With DFT (r2SCAN), we obtain for Sc3Pt4In4 in Immm a field gradient Vzz (In) of -10.9 ×10²¹ V/m², a field gradient's asymmetry (In) of 0.70, a quadrupole coupling size (In) of 203 MHz and a highest NQR line (In) of 32.4 MHz. With DFT (r2SCAN), we obtain for tetragonal LaNbPO in P4/nmm, No. 129 a permittivity at 633 nm (ε1) of 9.8 and a permittivity at 633 nm (ε2) of 5.7. With r2SCAN+rVV10, we obtain for the 121Sb Mössbauer parameters of monoclinic Ca3SbP in C2/m, No. 12 an isomer shift against InSb (Sb) of 1.55 mm/s, a quadrupole coupling (Sb) of -1.69 mm/s, a field gradient Vzz (Sb) of 3.85 ×10²¹ V/m² and a field gradient's asymmetry (Sb) of 0.91. Calculations on tetragonal Ca2AuIn in P4/mmm, No. 123 with DFT (r2SCAN) yield a states at the Fermi level of 0.57 per eV per atom. With r2SCAN+rVV10, we obtain for orthorhombic EuInCl3 in Cmcm, No. 63 a hole mass (along a) of 15 m_e and a hole mass (along c) of 21 m_e. With DFT (r2SCAN), we obtain for rhombohedral Ba4MgRe2O12 in R3m, No. 160 a distance to the next valence band of 0.08 eV. With DFT (r2SCAN), we obtain for a neutral Si vacancy (next to 3 Ni and 6 Ta) in TaNiSi in P-62m (27-atom cell) a mean outward shift of the defect site's first shell of neighbours of -0.100 Å and a largest shift of a host atom of 0.212 Å. Calculations on monoclinic LaAlSeS in Pm, No. 6 (+0.8% (001) biaxial strain) with PET-OMAD-S (machine-learned potential) (remark: without LO-TO splitting) yield a highest zone-center phonon frequency of 290 cm⁻¹.